First-principles data

monoclinic sodium silver bromide Na₅AgBr₆ in C2/m by r2SCAN+rVV10 → unit cell volume (Z = 2) 606.0 Å³